DFT results

Formula & Space group & System & Theory & Remark & Result \\
\hline
tetragonal YTe$_2$ & No. 129 & - & r2SCAN + spin-orbit coupling & The undoped crystal's own electrons and holes change the coefficient by 10 μV/K or more up to 10²⁰ per cm³ at 300 K, up to 10²¹ at 600 K and up to 10²¹ at 900 K, and the second set's often at heavier doping and lower temperature too. Those values hang on the overlap, and on giving electrons and holes the same relaxation time. r2SCAN can close a real gap & undoped conductivity over relaxation time (300 K) 460 ×10¹⁸ per Ω m s; undoped conductivity over relaxation time (600 K) 460 ×10¹⁸ per Ω m s; undoped conductivity over relaxation time (900 K) 460 ×10¹⁸ per Ω m s \\
triclinic BaCaLaSbO$_6$ & No. 2 & - & r2SCAN & without LO-TO splitting & highest zone-center phonon frequency 704 cm⁻¹ \\
bcc Na(100)/rock-salt KF(100) & - & - & r2SCAN+rVV10 with HSE06 band edges & this method failed a lab check: a barrier's change between two metals on one substrate & electron barrier 1.11 eV; hole barrier 7.29 eV \\
tetragonal Sr$_5$Bi$_3$H & No. 140 & - & HSE06 & - & calculated least direct gap 1.30 eV; calculated band gap with spin-orbit coupling 0.40 eV; calculated least direct gap with spin-orbit coupling 0.87 eV \\
hexagonal Mg$_4$Ir$_2$SnGe & No. 187 & - & r2SCAN & - & formation energy -0.46 eV per atom \\
LiNbO3-type ZnTiO3 & R3c & - & r2SCAN & - & mean Bader charge (Zn) 1.38 e; mean Bader charge (Ti) 2.34 e; mean Bader charge (O) -1.24 e \\
orthorhombic SrCuScSe$_2$S & No. 63 & Va$_\text{Se}$ defect & r2SCAN with HSE06 band edges & further charges may be stable & zero phonon line (hole capture at charge +1) 0.94 eV; relaxation energy (hole capture at charge +1) 0.63 eV; mean phonon energy (hole capture at charge +1) 20 meV; lower bound on the Huang Rhys factor (hole capture at charge +1) 31.7; classical barrier to nonradiative capture (hole capture at charge +1) 0.04 eV \\
tetragonal CaY$_2$O$_2$ & No. 139 & - & r2SCAN+rVV10 & - & interband ε2 (0.5 eV) 18; interband ε2 (0.75 eV) 9.3; interband ε2 (1 eV) 5.0; interband ε2 (1.25 eV) 1.9; interband ε2 (1.5 eV) 3.1; interband ε2 (2 eV) 4.7 \\
MgPbZnSe3 & P63mc & at 6 GPa & r2SCAN & - & hole mass (harmonic mean over directions) 0.532 m_e \\
Y6RhTe2 & P-62m & - & r2SCAN+rVV10 & - & electrons outside the atoms per formula unit 0.27 \\
hexagonal Ba$_2$Ge$_5$Si$_3$O$_{18}$ & No. 174 & CB electrons & r2SCAN + spin-orbit coupling & - & Seebeck coefficient at 600 K (doping 1e+18 per cm³) -493 μV/K; Seebeck coefficient at 600 K (doping 1e+19 per cm³) -297 μV/K; Seebeck coefficient at 600 K (doping 1e+20 per cm³) -124 μV/K \\
Cs2ReClF6 & C2/m & - & r2SCAN & - & energy above hull 44 meV/atom; cohesive energy 4.10 eV/atom; density 4.49 g/cm³; formation energy with spin-orbit coupling -2.548 eV/atom \\
orthorhombic VRuRhIr & No. 47 & - & r2SCAN & - & shear modulus 183 GPa; Young's modulus 458 GPa; Poisson ratio 0.25; density 13.7 g/cm³; hydrostatic bulk modulus 311 GPa; universal anisotropy index 0.64 \\
tetragonal ZrTi$_2$AgC & No. 123 & - & r2SCAN & - & states at the Fermi level 0.53 per eV per atom \\
Co2N & Cmmm & - & HSE06 & - & calculated band gap 0.00 eV \\
monoclinic Ba$_2$SnTe$_2$S$_2$ (100) & No. 11 & outermost layer Te, subsurface Te and Sn, from the bulk band edges & HSE06 & - & surface ionization energy 5.42 eV \\